Calculated properties

AgCuCdSiS$_4$ [I$\bar{4}$, tetragonal] | DFT-r2SCAN | vibrational entropy (50 K) 42.4 J/(mol K) | vibrational entropy (100 K) 99.2 J/(mol K) | vibrational entropy (200 K) 192.0 J/(mol K) | vibrational entropy (298 K) 259.2 J/(mol K) | vibrational entropy (600 K) 389.6 J/(mol K) | vibrational entropy (1000 K) 489.6 J/(mol K)
Cs$_3$SiF$_7$ [P4/mbm, tetragonal] | DFT-r2SCAN | vibrational entropy (50 K) 69 J/(mol K) | vibrational entropy (100 K) 153 J/(mol K) | vibrational entropy (200 K) 272 J/(mol K) | vibrational entropy (298 K) 358 J/(mol K) | vibrational entropy (600 K) 530 J/(mol K) | vibrational entropy (1000 K) 666 J/(mol K)
Ag$_2$CdGeTe$_4$ [I$\bar{4}$, tetragonal] | r²SCAN+rVV10 | vibrational entropy (50 K) 86.4 J/(mol K) | vibrational entropy (100 K) 178.4 J/(mol K) | vibrational entropy (200 K) 300.0 J/(mol K) | vibrational entropy (298 K) 376.8 J/(mol K) | vibrational entropy (600 K) 513.6 J/(mol K) | vibrational entropy (1000 K) 615.2 J/(mol K)
KNOF$_2$ [Pnma, orthorhombic] | DFT-r2SCAN | vibrational entropy (50 K) 18.0 J/(mol K) | vibrational entropy (100 K) 52.5 J/(mol K) | vibrational entropy (200 K) 109.0 J/(mol K) | vibrational entropy (298 K) 149.0 J/(mol K) | vibrational entropy (600 K) 226.5 J/(mol K) | vibrational entropy (1000 K) 286.0 J/(mol K)
Sr$_2$CuO$_2$Br [R$\bar{3}$m, rhombohedral] | DFT-r2SCAN | vibrational entropy (50 K) 25.8 J/(mol K) | vibrational entropy (100 K) 72.6 J/(mol K) | vibrational entropy (200 K) 144.0 J/(mol K) | vibrational entropy (298 K) 194.4 J/(mol K) | vibrational entropy (600 K) 291.6 J/(mol K) | vibrational entropy (1000 K) 366.6 J/(mol K)
cubic Mg$_3$B$_7$O$_{13}$Br | DFT-r2SCAN | vibrational entropy (50 K) 22 J/(mol K) | vibrational entropy (100 K) 62 J/(mol K) | vibrational entropy (200 K) 168 J/(mol K) | vibrational entropy (298 K) 274 J/(mol K) | vibrational entropy (600 K) 559 J/(mol K) | vibrational entropy (1000 K) 826 J/(mol K)
silicon ditelluride (SiTe2) [Ibam, orthorhombic] | r²SCAN+rVV10 | vibrational entropy (50 K) 28.2 J/(mol K) | vibrational entropy (100 K) 56.4 J/(mol K) | vibrational entropy (200 K) 95.4 J/(mol K) | vibrational entropy (298 K) 121.8 J/(mol K) | vibrational entropy (600 K) 171.9 J/(mol K) | vibrational entropy (1000 K) 209.7 J/(mol K)
gallium metaphosphate (GaP3O9) [P2$_1$/c, monoclinic] | DFT-r2SCAN | vibrational entropy (50 K) 13 J/(mol K) | vibrational entropy (100 K) 46 J/(mol K) | vibrational entropy (200 K) 122 J/(mol K) | vibrational entropy (298 K) 191 J/(mol K) | vibrational entropy (600 K) 358 J/(mol K) | vibrational entropy (1000 K) 504 J/(mol K)
Ca$_3$MgMnO$_6$ [R$\bar{3}$c, rhombohedral] | r²SCAN+U | vibrational entropy (50 K) 4 J/(mol K) | vibrational entropy (100 K) 34 J/(mol K) | vibrational entropy (200 K) 118 J/(mol K) | vibrational entropy (298 K) 195 J/(mol K) | vibrational entropy (600 K) 362 J/(mol K) | vibrational entropy (1000 K) 496 J/(mol K)
NbCoSn half-Heusler | DFT-r2SCAN | vibrational entropy (50 K) 5.4 J/(mol K) | vibrational entropy (100 K) 24.0 J/(mol K) | vibrational entropy (200 K) 60.9 J/(mol K) | vibrational entropy (298 K) 87.3 J/(mol K) | vibrational entropy (600 K) 137.4 J/(mol K) | vibrational entropy (1000 K) 175.2 J/(mol K)
CuIrSiS$_4$ [Imma, orthorhombic] | DFT-r2SCAN | vibrational entropy (50 K) 9.1 J/(mol K) | vibrational entropy (100 K) 37.8 J/(mol K) | vibrational entropy (200 K) 105.0 J/(mol K) | vibrational entropy (298 K) 160.3 J/(mol K) | vibrational entropy (600 K) 271.6 J/(mol K) | vibrational entropy (1000 K) 359.1 J/(mol K)
RuO(SO$_4$) [C2/c, monoclinic] | DFT-r2SCAN | vibrational entropy (100 K) 26.6 J/(mol K) | vibrational entropy (200 K) 70.0 J/(mol K) | vibrational entropy (298 K) 109.2 J/(mol K) | vibrational entropy (600 K) 202.3 J/(mol K) | vibrational entropy (1000 K) 282.8 J/(mol K)